Formula  Space group  Functional  Remark  Result
CsRb2Cd2Cl7  I4/mmm  r2SCAN+rVV10  -  unit cell volume (24 atoms) 714.5 Å³
W2TeSe3  P3m1  rev-vdW-DF2  -  unit cell volume 130.8 Å³; number of formula units Z 1
AuLuTh  No. 62  r2SCAN meta-GGA  -  volume of the unit cell 317.4 Å³; number of formula units Z 4
rock-salt germanium selenide  No. 225  r2SCAN meta-GGA  -  cell volume 177.4 Å³; number of formula units Z 4
AsBrCdS2  No. 12  r2SCAN meta-GGA  -  conventional cell volume (20 atoms) 484.6 Å³
CoIr3Ti2  No. 166  MS-PBEl  -  unit-cell volume (hexagonal axes) 262.6 Å³; number of formula units Z 3
Hg3S2Te3Zn2  No. 44  AM05  -  unit cell volume 563.7 Å³; number of atoms in the cell 20
barium gallate  No. 8  HSE06 hybrid DFT  -  unit-cell volume 236.7 Å³; number of atoms in the cell 14
zirconium monochloride  No. 166  DFT-LDA  -  unit cell volume (hexagonal axes, Z = 6) 254.1 Å³
La4Mn2FeCoSn4  I-42m  MACE-MPA-0 (machine-learned potential)  -  unit cell volume (24 atoms) 612.6 Å³; volume per atom 25.52 Å³
PbS2Sn  No. 123  DFT (PBEsol)  -  unit cell volume 98.52 Å³; number of formula units Z 1
CsBr3  Pnma  r2SCAN meta-GGA  -  unit cell volume 646.1 Å³; number of atoms in the cell 16; volume per atom 40.38 Å³
Ba5LiNb4O15  No. 166  r2SCAN meta-GGA  -  unit cell volume (hexagonal axes) 1043 Å³; number of formula units Z 3; volume per atom 13.91 Å³
Cu  Fm-3m  DFT (PBE)  doubtful  volume of the conventional unit cell 47.59 Å³; number of atoms in the cell 4
CdCl6Sn  No. 148  mBEEF  -  volume of the conventional unit cell (hexagonal axes, Z = 3) 623.7 Å³
SeS2  C2  DFT-LDA  -  unit-cell volume 127.3 Å³; number of atoms in the cell 6